Within r²SCAN + SOC, HfMnAl5 (space group P4/mmm, tetragonal) is found to have a magnetocrystalline anisotropy K of -1.37 MJ/m³ and a magnetocrystalline energy of -0.99 meV per magnetic atom. Within DFT (r2SCAN), GaVO4 (space group P-1, triclinic) is found to have a calculated density of 4.08 g/cm^3, an energy relative to the most stable decomposition products of -20 meV/atom and a cohesive energy (E_coh) of 5.48 eV/atom. Within DFT (r2SCAN), La2MgAl7 (space group P-4m2, tetragonal) is found to have a ρ × λ (worst axis) of 18.5 ×10⁻¹⁶ Ω m². SrCeSiO5 (space group C2/c, monoclinic) was studied in hybrid DFT (HSE06), where its theoretical direct band gap equals 4.18 eV, its theoretical band gap including spin-orbit coupling equals 4.07 eV and its theoretical minimum direct band gap with spin-orbit coupling equals 4.07 eV. Within r²SCAN+rVV10, C12H12F6N2O4Si (space group P21/c, monoclinic) is found to have a N 2p electron count per atom (filled states) of 3.5, a N 2p-band center vs. VBM (occupied states) of -5.94 eV, a H 1s electron count per atom (filled states) of 0.6, a H 1s-band center vs. VBM (occupied states) of -5.64 eV, a Si 3p electron count per atom (filled states) of 0.6 and a Si 3p-band center vs. VBM (occupied states) of -4.66 eV. the Cmc21 ZrGeTe4 (010)/Fm-3m SrF2 (111) interface, lattice match 2 was studied in r²SCAN+rVV10, where its ideal work of separation (W_sep) equals 0.170 J m⁻², its shortest interatomic distance across the interface equals 2.95 angstrom and its interface dipole barrier equals 0.000329 eV. Within r²SCAN+rVV10, a Sr2ZnAsP(100) slab (space group Cmc21, orthorhombic) (terminated by Sr2ZnAsP over Sr2ZnAsP, from the bulk band edges) is found to have a surface ionization potential of 3.59 eV. Within hybrid DFT (HSE06), NaCoC4O4 (space group I-4m2, tetragonal) is found to have a theoretical minimum direct band gap of 4.962 eV. KTeF5 (space group Pbcm, orthorhombic) was studied in hybrid DFT (HSE06), where its electronic contribution to the dielectric constant equals 2.07, its refractive index equals 1.44, its double refraction equals 0.029, its below-gap reflectance equals 0.032 and its high-frequency polarizability α∞ equals 7.62 Å³ per formula unit. Within DFT (r2SCAN), ScTi2 (space group Pmmn) is found to have a heat of formation of 0.08 eV/atom. Y2CuO2 (space group I4/mmm, tetragonal) was studied in MACE-MPA-0 (machine-learned potential), where its heat of formation equals -2.34 eV/atom. Within DFT (r2SCAN), CuMnCrS4 (space group Imma, orthorhombic) is found to have a magnitude of CQ(Mn) of 6.95 MHz, a highest-frequency Mn NQR line of 1.98 MHz, a main component Vzz of the EFG tensor at Cr of 1.04 ×10²¹ V/m², a chromium electric field gradient (EFG) asymmetry parameter of 0.91, a magnitude of CQ(Cr) of 3.76 MHz and a highest-frequency Cr NQR line of 2.13 MHz. KPbCo2Cl8 (space group R-3, rhombohedral) was studied in r²SCAN+U+rVV10, where its density of states at the Fermi level with spin-orbit coupling equals 0.42 per eV per atom. Within r²SCAN+rVV10, Zn2Sn2SbP3 (space group C2, monoclinic) is found to have a calculated density of 4.98 g/cm^3, an energy relative to the most stable decomposition products of 32 meV/atom and a cohesive energy (E_coh) of 3.14 eV/atom. YCoGe2 (space group Cmcm) was studied in DFT (r2SCAN) (remark: metallic, and in good metals electrons carry most of the heat), where its κel at 300 K from the Wiedemann–Franz relation equals 35 W/(m K), its ratio of bulk to shear moduli (K/G) equals 2.57, its P-wave velocity VP equals 5.01 km s⁻¹, its shear-wave speed cs equals 2.54 km s⁻¹, its average speed of sound equals 2.84 km s⁻¹, its Debye temperature (ΘD) equals 326 K and its κ_min equals 0.83 W/(m K). Within r²SCAN + SOC, Nb2Co2GaBi (space group I-42d, tetragonal) (remark: The undoped crystal's own electrons and holes change the coefficient by 10 μV/K or more up to 10¹⁹ per cm³ at 900 K, and the second set's often at heavier doping and lower temperature too. Those values hang on the gap, and on giving electrons and holes the same relaxation time. HSE06 gives these bands a gap of 1.25 eV) is found to have an intrinsic σ/τ at 600 K of 0.00041 ×10¹⁸ per Ω m s and an intrinsic σ/τ at 900 K of 0.027 ×10¹⁸ per Ω m s. Zr4ZnGa (space group P4/mcc, tetragonal) was studied in DFT (r2SCAN), where its bulk modulus B equals 106 GPa. Within r²SCAN+rVV10 and r²SCAN, Ba4As2O (space group I4mm, tetragonal) (remark: signs depend on the cell's orientation) is found to have a piezoelectric tensor component e15 of 0.55 C/m2, a piezoelectric tensor component e31 of -0.28 C/m2 and a piezoelectric tensor component e33 of 0.79 C/m2. Within r²SCAN+U, Sr3LaAgMn2O9 (space group P321, trigonal) is found to have a G of 61 GPa and a Young's modulus of 156 GPa. Within hybrid DFT (HSE06), InAl5AsSb5 (space group P3m1) (at 6 GPa) is found to have a lowest zone-centre optic mode frequency (negative when imaginary) of 30.00 cm-1. CoPt5Sb (space group P4/mmm, tetragonal) was studied in DFT (r2SCAN), where its density of states at the Fermi level with spin-orbit coupling equals 0.47 per eV per atom. Within DFT (r2SCAN), SrSnS3 (space group Pnma) is found to have a frequency of the strongest IR mode of 174 cm-1, an integrated intensity of the strongest infrared absorption band of 709 km/mol, a total intensity of the IR-active modes of 2248 km/mol and a highest infrared-active longitudinal optical mode frequency of 343 cm-1. Within r²SCAN+rVV10, La2YB3N6 (space group P-1) is found to have a volume per atom of 12.0 Å3/atom. Within DFT (r2SCAN), Sr5Mg4In4 (space group I4/m, tetragonal) is found to have a Sr 4d projected DOS at the Fermi level (states/eV per Sr atom) of 0.58, an In 5s projected DOS at the Fermi level (states/eV per In atom) of 0.017 and an In 5p projected DOS at the Fermi level (states/eV per In atom) of 1.20.